DFT results

crystal & symmetry & theory & result \\
\hline
tetragonal CrRh9Pt2 & P4/mmm, tetragonal & r2SCAN & per-atom electron population of the occupied Cr(3d) states 4.9; centre of gravity of the occupied Cr 3d states with respect to the Fermi energy -2.33 eV; per-atom electron population of the occupied Rh(4d) states 8.2; centre of gravity of the occupied Rh 4d states with respect to the Fermi energy -3.03 eV; per-atom electron population of the occupied Pt(5d) states 8.8; centre of gravity of the occupied Pt 5d states with respect to the Fermi energy -4.04 eV \\
La3MgIn2 & P4/mmm & r2SCAN & per-atom electron population of the occupied La(5d) states 2.3; centre of gravity of the occupied La 5d states with respect to the Fermi energy -1.39 eV; per-atom electron population of the occupied La(4f) states 0.1; centre of gravity of the occupied La 4f states with respect to the Fermi energy -0.77 eV; per-atom electron population of the occupied In(5s) states 1.2; centre of gravity of the occupied In 5s states with respect to the Fermi energy -5.29 eV \\
tetragonal Y2Ir4GeSi3 & P-4m2, tetragonal & r2SCAN & per-atom electron population of the occupied Ge(4p) states 2.8; centre of gravity of the occupied Ge 4p states with respect to the Fermi energy -4.34 eV; per-atom electron population of the occupied Si(3p) states 2.8; centre of gravity of the occupied Si 3p states with respect to the Fermi energy -4.35 eV \\
monoclinic La2Al3Si2 & C2/m, monoclinic & r2SCAN & per-atom electron population of the occupied La(5d) states 2.5; centre of gravity of the occupied La 5d states with respect to the Fermi energy -2.24 eV; per-atom electron population of the occupied La(4f) states 0.1; centre of gravity of the occupied La 4f states with respect to the Fermi energy -1.74 eV; per-atom electron population of the occupied Al(3p) states 1.9; centre of gravity of the occupied Al 3p states with respect to the Fermi energy -3.16 eV \\
monoclinic Hf3Pd4Sb4 & Pm, monoclinic & r2SCAN & per-atom electron population of the occupied Sb(5p) states 3.6; centre of gravity of the occupied Sb 5p states with respect to the Fermi energy -3.83 eV \\
trigonal Ac3Cu2CoO9 & P-3m1, trigonal & r2SCAN+U & per-atom electron population of the occupied Cu(3d) states 9.0; centre of gravity of the occupied Cu 3d states with respect to the Fermi energy -3.61 eV; per-atom electron population of the occupied Co(3d) states 7.0; centre of gravity of the occupied Co 3d states with respect to the Fermi energy -3.87 eV; per-atom electron population of the occupied Ac(6d) states 1.0; centre of gravity of the occupied Ac 6d states with respect to the Fermi energy -3.40 eV \\
orthorhombic NbO2F & Amm2, orthorhombic & r2SCAN & per-atom electron population of the occupied Nb(4d) states 2.4; VBM-referenced center of mass of the occupied Nb 4d partial DOS -3.85 eV; per-atom electron population of the occupied O(2p) states 4.8; VBM-referenced center of mass of the occupied O 2p partial DOS -2.16 eV; per-atom electron population of the occupied F(2p) states 5.5; VBM-referenced center of mass of the occupied F 2p partial DOS -4.76 eV \\
orthorhombic Ca2InSn5 & Pbam, orthorhombic & r2SCAN & per-atom electron population of the occupied In(5s) states 1.4; centre of gravity of the occupied In 5s states with respect to the Fermi energy -4.88 eV; per-atom electron population of the occupied In(5p) states 2.0; centre of gravity of the occupied In 5p states with respect to the Fermi energy -3.26 eV; per-atom electron population of the occupied Sn(5s) states 1.7; centre of gravity of the occupied Sn 5s states with respect to the Fermi energy -6.78 eV \\